First-principles data

Q: What does LDA give for SnHgK2Se4 in I-42m?
A: The Debye temperature from elastic constants is 187.8 K.

Q: What does BEEF-vdW give for SrCsAs in P4/nmm?
A: The Debye temperature from elastic constants is 134.3 K.

Task: estimate the PBEsol result for LiAgNaSb in P6_3mc.
Answer: Debye temperature from elastic constants 223.2 K

Q: What does PET-OMat-S (machine-learned potential) give for Ti4Mn16AlGa3 in P-43m?
A: The Debye temperature from elastic constants is 431.1 K.